Zr3RhPt2ZnAl2 [Amm2, no. 38] by DFT (r2SCAN) -> absorptive part ε_2 of the interband dielectric function averaged from 800 to 2500 nm 28
Ta2RhPt [P4/mmm, no. 123] by DFT (r2SCAN) -> absorptive part ε_2 of the interband dielectric function averaged from 800 to 2500 nm 19
Ni3Pt2Au [P4/mmm, no. 123] by DFT (r2SCAN) -> absorptive part ε_2 of the interband dielectric function averaged from 800 to 2500 nm 48
CaIrGa5 [P4/mmm, no. 123] by DFT (r2SCAN) -> absorptive part ε_2 of the interband dielectric function averaged from 800 to 2500 nm 33
Mg2RuB6 [Pbam, no. 55] by DFT (r2SCAN) -> absorptive part ε_2 of the interband dielectric function averaged from 800 to 2500 nm 15
ZrTiTe4 [C2/m, no. 12] by r2SCAN+rVV10 -> absorptive part ε_2 of the interband dielectric function averaged from 800 to 2500 nm 19
Ca2PdPtGe4 [Amm2, no. 38] by DFT (r2SCAN) -> absorptive part ε_2 of the interband dielectric function averaged from 800 to 2500 nm 23
ZrCo2Al5 [I4/mmm, no. 139] by DFT (r2SCAN) -> absorptive part ε_2 of the interband dielectric function averaged from 800 to 2500 nm 28
La2Cu4AsP3 [P-4m2, no. 115] by DFT (r2SCAN) -> absorptive part ε_2 of the interband dielectric function averaged from 800 to 2500 nm 12
Li2Nd2Si3 [Cmcm, no. 63] by DFT (r2SCAN) -> absorptive part ε_2 of the interband dielectric function averaged from 800 to 2500 nm 22
Ca2NiPdSn4 [Amm2, no. 38] by DFT (r2SCAN) -> absorptive part ε_2 of the interband dielectric function averaged from 800 to 2500 nm 22
La2Cu4AgSn3 [P-4m2, no. 115] by DFT (r2SCAN) -> absorptive part ε_2 of the interband dielectric function averaged from 800 to 2500 nm 31
Co6IrPt [P-6m2, no. 187] by DFT (r2SCAN) -> absorptive part ε_2 of the interband dielectric function averaged from 800 to 2500 nm 37
SrLa2YCo [P4/mmm, no. 123] by DFT (r2SCAN) -> absorptive part ε_2 of the interband dielectric function averaged from 800 to 2500 nm 34
Sc4Ni2CuGa [R-3m, no. 166] by DFT (r2SCAN) -> absorptive part ε_2 of the interband dielectric function averaged from 800 to 2500 nm 25
Sr2Au7Ga2 [C2/m, no. 12] by DFT (r2SCAN) -> absorptive part ε_2 of the interband dielectric function averaged from 800 to 2500 nm 42